{"formula": "C21H21ClO3Sn", "sg": "#146", "xc": "r²SCAN+rVV10", "effective hole mass parallel to the ab plane [m₀]": 40, "hole effective mass along the c axis [m₀]": 18}
{"formula": "BaCd2F6", "sg": "#162", "xc": "r2SCAN", "effective hole mass parallel to the ab plane [m₀]": 9.4, "hole effective mass along the c axis [m₀]": 17}
{"formula": "Ba3(BO3)(PO4)", "sg": "#186", "xc": "r2SCAN", "effective hole mass parallel to the ab plane [m₀]": 1.5}
{"formula": "Pb(N3)Cl", "sg": "#11", "xc": "r2SCAN", "hole effective mass along [100] [m₀]": 0.42, "hole effective mass along the b axis [m₀]": 1.5, "out-of-plane hole effective mass (⊥ ab) [m₀]": 19}
{"formula": "LaAgF4", "sg": "#123", "xc": "r2SCAN", "effective hole mass parallel to the ab plane [m₀]": 8.7, "hole effective mass along the c axis [m₀]": 20}
{"formula": "CsTi2(PO3F)2(PO4)F2", "sg": "#13", "xc": "r2SCAN", "hole effective mass along the c axis [m₀]": 2.2, "hole effective mass along the b axis [m₀]": 3.5}
{"formula": "Ag2CuPSe4", "sg": "#82", "xc": "r2SCAN", "effective hole mass parallel to the ab plane [m₀]": 0.83, "hole effective mass along the c axis [m₀]": 0.91}
{"formula": "Cs2Li2PuTe4", "sg": "C2/m", "xc": "r²SCAN+rVV10", "hole effective mass along [100] [m₀]": 0.99, "hole effective mass along the b axis [m₀]": 3.3, "out-of-plane hole effective mass (⊥ ab) [m₀]": 6.2}